First-principles data

Ba2SrMoO6 (barium strontium molybdenum oxide) (P21/c, no. 14) was studied in r²SCAN, where its unit cell volume equals 315.6 Å³, its number of formula units Z equals 2 and its volume per atom equals 15.78 Å³.
Na3Hg6Sn4F23 (P1) was studied in r²SCAN, where its unit cell volume (Z = 1) equals 649.4 Å³.
Cs2AgRhCl6 (Fm-3m) was studied in PET-OMat-S (machine-learned potential), where its cell volume V (Z = 4) equals 1098 Å³.
Within WC, PbHg2ZnTe4 (R3m) is found to have a conventional cell volume (hexagonal axes, 24 atoms) of 836.3 Å³.
Within GGA-PBE, Hf2ZrC3 (Immm) is found to have a conventional cell volume (Z = 2) of 153.3 Å³ and a volume per atom of 12.78 Å³.
GeC3Si6 (Cm, no. 8) was studied in GFN1-xTB (tight binding), where its volume of the unit cell (20 atoms) equals 308.3 Å³.
ordered Cs1.5Li1.5P (R-3m, no. 166) was studied in r2SCAN+D3(BJ)-ATM, where its unit cell volume (hexagonal axes) equals 754.4 Å³ and its number of atoms in the cell equals 24.
Cs2BaSiO4 (P21/c, no. 14) was studied in r²SCAN, where its unit cell volume equals 656.0 Å³ and its number of atoms in the cell equals 32.
Within PET-OMat-S (machine-learned potential), the Al-Ni compound Al4Ni (C2/m, no. 12) is found to have a unit-cell volume (Z = 2) of 156.4 Å³ and a volume per atom of 15.64 Å³.
Within r²SCAN, AgAlS2 (silver aluminum sulfide) (R3m, no. 160) is found to have a cell volume V (hexagonal axes, 12 atoms) of 220.7 Å³ and a volume per atom of 18.39 Å³.
HfSnO4 (hafnium tin oxide) (Pnc2, no. 30) was studied in SevenNet-l3i5 (machine-learned potential), where its cell volume V equals 148.8 Å³ and its number of atoms in the cell equals 12.
Ca3N2 (calcium nitride) (P-3m1, no. 164) was studied in r²SCAN, where its conventional cell volume equals 85.63 Å³ and its number of atoms in the cell equals 5.